First-principles data

We ran r²SCAN on the copper aluminum selenide CuAl₅Se₈ (P4̄2m, no. 111) and found that its rms displacement along one axis at 0 K (Cu) is 0.055 Å, its rms displacement along one axis at 0 K (Al) is 0.053 Å and its rms displacement along one axis at 0 K (Se) is 0.044 Å. When Se vacancy in CuBeGaSe3 (Cm) (site 2a at 0.49 0 0.73, in the growth that favours it most) is calculated with r²SCAN with HSE06 band edges, the formation energy with Fermi level in mid gap is 1.82 eV. When Ac₂InS₅H (Cmc2₁, no. 36) is calculated with r²SCAN, the field gradient Vzz (In) is 2.90 ×10²¹ V/m², the field gradient's asymmetry (In) is 0.59, the quadrupole coupling size (In) is 54.1 MHz, the highest NQR line (In) is 8.76 MHz, the field gradient Vzz (H) is 2.17 ×10²¹ V/m² and the field gradient's asymmetry (H) is 0.00. When Mn3FeRh2As3 (Amm2) is calculated with r²SCAN, the magnetic moment is 1.03 μB per atom.